Calculations on La2MgAl3 (space group R-3m) with r2SCAN meta-GGA yield a bulk elastic modulus of 61 GPa.
With r²SCAN+U, we obtain for NaCrTiO4 (space group Pnma) a bulk elastic modulus of 159 GPa.
With r²SCAN+rVV10, we obtain for TiTeSe (space group P3m1) a bulk elastic modulus of 33 GPa.
Calculations on SnSiC (space group P-3m1) with DFT (PBEsol) yield a bulk elastic modulus of 97 GPa.